r²SCAN+rVV10 gives monoclinic potassium trichloride (No. 12) a volume of 31.4 Å³ per atom.
r2SCAN gives tetragonal Cs₃PdH₃ (cesium palladium hydride) (No. 123) a density of 4.17 g/cm³, an energy above competing phases of 44 meV/atom and a cohesive energy of 2.13 eV/atom.
r2SCAN gives tetragonal BaRh₂P₂ (barium rhodium phosphide) (No. 139) a resistivity at 300 K of a square wire 8 nm wide in r2SCAN of 42.6 μΩ cm.
MACE-MPA-0 (machine-learned potential) gives orthorhombic C₄GeSi₄Sn (No. 44) ((001) plane strained biaxially by +2%, remaining dimensions unchanged) an energy relative to the unstrained cell of 9.650 meV/atom and a mean in-plane stress, positive in tension of 5.573 GPa.
HSE06 predicts that trigonal BiRuTcO₆ (bismuth ruthenium technetium oxide) (No. 163) has a band gap by HSE06 of 0.95 eV.
r2SCAN predicts that cubic Sm₇Ag₃₃In₈ intermetallic (No. 216) has a density of 9.46 g/cm³.
r²SCAN+rVV10 gives orthorhombic S₂TeTl₂ (No. 44) a volume of 28.0 Å³ per atom.
PBE predicts that tetragonal ordered Sc₀.₅In₀.₅N (No. 115) (remark: doubtful: it includes the strain energy of another functional's geometry) has an energy of formation of -0.73 eV per atom.